First-principles data

r2SCAN gives rhombohedral Al8AgY3 (space group R3m) a plasma frequency of 3.01 eV, an rms electron group velocity at EF of 3.68 ×10⁵ m/s, a bulk resistivity × electron mean free path of 21.5 ×10⁻¹⁶ Ω m², a ħω_p,min of 2.41 eV, a plasma frequency along the direction where it is highest of 3.28 eV and a ρ × λ (best axis) of 18.7 ×10⁻¹⁶ Ω m².
r2SCAN+rVV10 gives the (131) facet of monoclinic Y3PTe2 (space group C2/m) (top layer Y, then YPTe2) an E_surf of 0.72 J/m².
r2SCAN gives orthorhombic PaCr2IO8 (space group Cmmm) a separation of the two highest valence bands in the VBM spin channel of 0.38 eV.
r2SCAN+rVV10 gives triclinic AgTe2Se4 (space group P-1) a formation enthalpy of 0.02 eV per atom.
r2SCAN gives hexagonal AlCuNd (space group P-62m) a mean Bader atomic volume of neodymium of 20.8 Å^3, a mean Bader atomic volume of copper of 22.3 Å^3 and a mean Bader atomic volume of aluminum of 18.2 Å^3.
r2SCAN+rVV10 predicts that triclinic BiAgP2S6 (space group P-1) has a hole mass along an axis tilted 11° from [110] of 0.93 m_0, a hole mass along an axis tilted 5° from [1−10] of 2.8 m_0 and a hole effective mass along [001] of 17 m_0.
r2SCAN predicts that CeNiIn4 (space group Cmcm) has a formation enthalpy of -0.46 eV per atom.
r2SCAN+rVV10 shifted to the HSE06 gap predicts that monoclinic NaK3Rb2Br6 (space group C2/m) has a long-wavelength limit of the optical refractive index n∞ of 1.62, a high-frequency dielectric constant of 2.62, a refractive index at 589 nm of 1.64, a birefringence in the long-wavelength limit of 0.001, a birefringence Δn at 589 nm of 0.001 and a constringence of 38.
r2SCAN gives rhombohedral HfSc2C2 (space group R-3m) an imaginary part of the interband dielectric function at 3 eV of 8.9 and an imaginary part of the interband dielectric function at 5 eV of 7.8.
HSE06+SOC predicts that hole carriers in hexagonal InS (space group P-6m2) has a thermopower at 600 K for a doping level of 1e+18 cm⁻³ of 555 μV K⁻¹, a thermopower at 600 K for a doping level of 1e+19 cm⁻³ of 358 μV K⁻¹ and a thermopower at 600 K for a doping level of 1e+20 cm⁻³ of 172 μV K⁻¹.
HSE06 predicts that Sb on Ge's site in SnGe3O8 (space group Immm) (site 4f at 0.25 0.5 0) (remark: further charges may be stable) has a (+/0) level relative to the valence band maximum of 3.28 eV and a (+/0) level's depth below the conduction band minimum of 0.02 eV.
r2SCAN gives ZnP (space group Pbca) a B0 of 86 GPa.
DD-RSH-CAM gives Li on Ca's site in CaGe2O5 (space group P-1) (remark: further charges may be stable) a (0/−) level relative to the valence band maximum of 2.52 eV and a (0/−) level's depth below the conduction band minimum of 3.83 eV.
r2SCAN gives tetragonal Ga3Pt12Rh (space group P4/mmm) a Rh atomic magnetic moment μ(Rh) of 1.00 μB.
r2SCAN+rVV10 predicts that orthorhombic AlHg2CsSe4 (space group I222) has an electron effective mass along a of 0.19 m_0, a b-axis electron effective mass of 0.30 m_0 and an electron mass parallel to the c-axis of 0.42 m_0.
HSE06 predicts that interstitial As in CaMg2As2 (space group P-3m1) (remark: further charges may be stable) has a (3+/2+) level relative to the valence band maximum of 0.09 eV, a (3+/2+) level's depth below the conduction band minimum of 1.82 eV, a (2+/+) level relative to the valence band maximum of 0.28 eV, a (2+/+) level's depth below the conduction band minimum of 1.62 eV, a (+/−) level relative to the valence band maximum of 0.72 eV and a (+/−) level's depth below the conduction band minimum of 1.18 eV.
r2SCAN gives Sc4Pd15Sn (space group P4/mmm) an unscreened Drude plasma energy of 3.64 eV, an unscreened plasma energy (minimum over polarisation directions) of 3.03 eV, an energy of the lowest plasmon mode of 9.02 eV, a solar absorptance of an opaque sample of 44 %, a daylight transmittance of a 10 nm film of 13 % and a bandwidth of hyperbolic dispersion of 0.00 eV.
r2SCAN gives cubic InIrRuTi (space group F-43m) an imaginary part of the interband dielectric function at 3 eV of 34 and an imaginary part of the interband dielectric function at 5 eV of 12.
r2SCAN predicts that triclinic TcNb10Bi4TeO36 (space group P1) has a calculated band gap Eg of 1.28 eV.
r2SCAN gives orthorhombic Pt3Pd3Mn2 (space group Pmmm) a ρλ figure of merit along the worst transport axis of 14.9 ×10⁻¹⁶ Ω m².
r2SCAN predicts that trigonal VZr2C3 (space group P-3m1) (using the Ta2VC3 cell parameters) has a ρ0λ along c of 9.992 10⁻¹⁶ Ω m².
r2SCAN predicts that Ti3Si2 (space group P4/mbm) has a TCR at 300 K of 0.41 % per K, a resistivity ρ at T = 77 K of 2.7 uOhm cm, a resistivity of a 8 nm nanowire along the most favorable of the three axes at 300 K of 30 uOhm cm, a current-weighted MFP at 300 K of 4.5 nm, a transport relaxation time τtr (Drude model, 300 K) of 13 fs and an electronic part of the thermal conductivity at 300 K derived from the electrical resistivity via the W–F law of 23 W/m·K.
EV93 gives Y2Mn3FeSi4 (space group P-4m2) (+4.5% shear strain between [001] and [110]) a density of states within about 0.2 eV of the Fermi energy of 0.516 states/eV per atom, a spin polarization near the Fermi level of -17.22 % and a largest single-site spin moment (m_max) of 2.125 μB.
r2SCAN gives epsilon-Fe2N a Fe–N nearest-neighbor distance of 1.97 Å.
r2SCAN gives hexagonal PdBaNaH3 (space group P63/mmc) a ∂Eg/∂p of 27.6 meV/GPa, a calculated volumetric deformation potential of the energy gap of -1.06 eV, a calculated direct-gap volume deformation potential aV of -1.34 eV and a bulk modulus of elasticity of 38.3 GPa.
r2SCAN gives hexagonal SnRhTm (space group P-62m) a DOS at EF with SOC of 0.53 per eV per atom.
r2SCAN predicts that monazite-type NdAsO4 has an electron Fröhlich parameter αe of 2.29, a polaron binding energy E_pol (electron) of 124 meV, an e⁻ polaron eff. mass of 0.75 m_0, a dimensionless Fröhlich hole–phonon coupling constant of 7.48 and a mean longitudinal optical phonon energy of 52 meV.
r2SCAN gives Ag5Al6 (space group C2/m) a C44 of 43.9 GPa, a C55 of 40.2 GPa, a C66 of 43.0 GPa, a C15 of 0.5 GPa, a C25 of 0.5 GPa and a C35 of 3.1 GPa.
r2SCAN predicts that orthorhombic In4NiCa (space group Cmcm) has a Ni–In nearest-neighbor distance of 2.56 Å, a nearest-neighbour In–In distance of 2.95 Å and a Ca–In nearest-neighbor distance of 3.28 Å.
r2SCAN+U gives NaPu2F8 (space group P-1) a V/N of 13.8 Å³ per atom.
r2SCAN+SOC predicts that tetragonal In2CaBa2O6 (space group I4/mmm) has an undoped electrical conductivity over relaxation time at 900 K of 0.00051 ×10¹⁸ per Ω m s.
r2SCAN gives trigonal Mg2SeS (space group P3m1) (calculated at 300 K) an a-axis κph within one 100 nm crystallite of 12 W/m·K, a single-grain lattice thermal conductivity κl (b axis, 100 nm grain) of 12 W/m·K and a grain-interior phonon thermal conductivity parallel to c at 100 nm grain size of 7.3 W/m·K.